Computed values

## L12 PdAu₃ [Pm3̄m]
r²SCAN results
unit cell volume: 67.28 Å³
number of atoms in the cell: 4

## rhombohedral SiNF₇ [R3m]
r2SCAN+rVV10 results
unit cell volume (hexagonal axes): 429.3 Å³
number of atoms in the cell: 27

## tetragonal MnInGe [I4mm]
GGA-PBEsol results
unit cell volume: 98.32 Å³
number of atoms in the cell: 6

## Mo3Ru3Al5 [Cm]
GGA-PBEsol results
unit cell volume: 319.0 Å³
number of formula units Z: 2

## 2H-AlP
rev-vdW-DF2 results
unit cell volume (4 atoms): 83.18 Å³

## orthorhombic LaNi₂In [Amm2]
GGA-PBEsol results
unit cell volume (8 atoms): 147.8 Å³
volume per atom: 18.47 Å³

## monoclinic Co₂IrPtNi₄Si₈ [Pm]
GFN1-xTB (tight binding) results
remark: doubtful: it relaxed to a cell whose proportions differ from the given one's by over 8%
unit cell volume: 222.1 Å³
number of atoms in the cell: 16

## orthorhombic Mo₂BC [Cmcm]
PBE+D3 results
unit cell volume (Z = 4): 162.7 Å³